Computed values

formula; space group; method; remark; result
CoPd3Au2Sn8; Pm; r²SCAN; -; "cell volume V 297.6 Å³; number of formula units Z 1"
orthorhombic Sn₃Si; Imm2; GFN1-xTB (tight binding); doubtful: this method may have relaxed the cell to another structure than the given one; "unit cell volume 467.2 Å³; number of formula units Z 4; volume per atom 29.20 Å³"
Ta5Au; C2/m; MS1; -; cell volume (12 atoms) 209.6 Å³
orthorhombic AgCu₂In₄; Fmm2; r²SCAN; -; "conventional cell volume (Z = 4) 554.0 Å³; volume per atom 19.79 Å³"
EuNi3N3; P4/nmm; r²SCAN; -; "cell volume 233.1 Å³; number of atoms in the cell 14"
fergusonite YNbO₄; C2/c; MACE-MPA-0 (machine-learned potential); -; "unit-cell volume (Z = 4) 308.8 Å³; volume per atom 12.87 Å³"
triclinic CrAu₈Ag₂; P1̄; PBEsol; not the ground state; "volume of the conventional unit cell 183.9 Å³; number of formula units Z 1; volume per atom 16.72 Å³"
tetragonal V₃Ta₂WC₆; P4mm; r2SCAN+SOC; -; cell volume (12 atoms) 120.6 Å³
trigonal V₂MoO₆; P3̄1m; r²SCAN; -; "unit cell volume (9 atoms) 90.92 Å³; volume per atom 10.10 Å³"
monoclinic CaLaTi₂O₆; Pc; r2SCAN+U; -; "unit cell volume (20 atoms) 237.8 Å³; volume per atom 11.89 Å³"
rhombohedral NaBiHf₂O₆; R3; HSE06; -; "volume of the conventional unit cell (hexagonal axes) 404.2 Å³; number of atoms in the cell 30"
anti-CdCl2-type Cs2O; R-3m; r2SCAN+rVV10; -; "volume of the conventional unit cell (hexagonal axes, 9 atoms) 287.2 Å³; volume per atom 31.91 Å³"
tetragonal RhPb₂; I4/mcm; r²SCAN; -; "volume of the unit cell (12 atoms) 265.8 Å³; volume per atom 22.15 Å³"
BeSnF6; P21/c; r2SCAN+rVV10; -; "conventional cell volume 430.7 Å³; number of atoms in the cell 32; volume per atom 13.46 Å³"
FeBi2; I4/mcm; r²SCAN; -; volume of the unit cell (12 atoms) 286.7 Å³
monoclinic SnGeSeTe; Pm; LDA; -; "volume of the unit cell 202.7 Å³; number of formula units Z 2"
Na2Sr3PaS6; C2/m; r2SCAN+rVV10; -; cell volume V (24 atoms) 603.4 Å³
orthorhombic Sc₂Fe₄SiGeC₂; Amm2; r²SCAN; -; volume of the unit cell (20 atoms) 245.0 Å³
orthorhombic Ca₃Zn₃Cd; Imm2; PBEsol; -; "unit cell volume 342.1 Å³; number of atoms in the cell 14"
Ag4Cd2Si2SeSTe6; P1; PET-OMAD-S (machine-learned potential); -; "cell volume V 458.4 Å³; number of formula units Z 1"
hexagonal Ti₆BAs₂; P6̄2m; r²SCAN; -; "conventional cell volume 133.0 Å³; number of formula units Z 1"
orthorhombic PdAlO₄; Cmmm; r²SCAN; -; "volume of the unit cell 117.8 Å³; number of atoms in the cell 12"
full-Heusler ZrCo₂Ga; -; r²SCAN; -; "unit cell volume 218.8 Å³; number of atoms in the cell 16"
CdNiF4; Cmmm; r²SCAN; -; "cell volume (Z = 2) 157.1 Å³; volume per atom 13.09 Å³"
Ni4V2Ge5; Ibam; r²SCAN; -; "unit cell volume 599.2 Å³; number of atoms in the cell 44"
tetragonal Mn₂FeNi; P4/mmm; PBE; -; "cell volume 94.84 Å³; number of formula units Z 2; volume per atom 11.85 Å³"
cubic MgPtAs; F4̄3m; PBEsol; -; "conventional cell volume 220.9 Å³; number of formula units Z 4"
SrZnBiSb; I4/mmm; r2SCAN+rVV10; -; "unit-cell volume (16 atoms) 454.9 Å³; volume per atom 28.43 Å³"
tetragonal Sr₂ZrTiO₆; I4/m; rigid-ion Morse (force field); -; "unit cell volume 261.9 Å³; number of formula units Z 2; volume per atom 13.10 Å³"
tetragonal Cr₂Ga; I4/mmm; PBEsol; -; "volume of the unit cell 72.51 Å³; number of formula units Z 2; volume per atom 12.09 Å³"
hexagonal ordered Li₃As₀.₅Sb₀.₅; P6̄m2; r²SCAN; -; volume of the conventional unit cell (8 atoms) 142.2 Å³
VSn2PtS8; P2/m; rev-vdW-DF2; -; unit cell volume (Z = 1) 246.0 Å³